Computed values

Formula; Space group; Theory; Averaged LO-phonon energy ELO [meV]
monoclinic Ag3SnP7; P21/m; r2SCAN; 19
ZrNiSn half-Heusler; -; r2SCAN; 32